formula; theory; calculated energy gap of Ga0.75Al0.25N [eV]
interface of Al₀.₈₁₂₅In₀.₁₈₇₅N with Ga₀.₇₅Al₀.₂₅N on GaN(10−10); HSE06+SOC; 3.620